Simulation summary

| formula | space group | functional | remark | result |
|---|---|---|---|---|
| HfBiO3F | No. 7 | HSE06 hybrid DFT | - | unit cell volume 169.6 Å³; number of atoms in the cell 12 |
| rhombohedral iron trifluoride | No. 167 | r2SCAN meta-GGA | not the ground state | unit cell volume (hexagonal axes) 293.9 Å³; number of formula units Z 6 |
| ReMo2HfS8 | No. 156 | PBE+D3(BJ) | - | volume of the unit cell (Z = 1) 218.5 Å³ |
| Na2Ni7O14 | R-3 | r²SCAN+U | - | volume of the conventional unit cell (hexagonal axes) 798.3 Å³; number of atoms in the cell 69 |
| hafnium mononitride (HfN) | No. 194 | DFT (PBEsol) | - | cell volume V (Z = 2) 45.67 Å³ |
| cobalt (Co) | No. 225 | DFT-LDA | - | unit cell volume (4 atoms) 40.11 Å³ |
| CaLa2SnN | P4/mmm | PET-MAD-S 1.6 (machine-learned potential) | - | unit cell volume 127.6 Å³; number of atoms in the cell 5 |
| ScIr5PtSnB | Imm2 | r2SCAN meta-GGA | - | conventional cell volume 262.4 Å³; number of atoms in the cell 18 |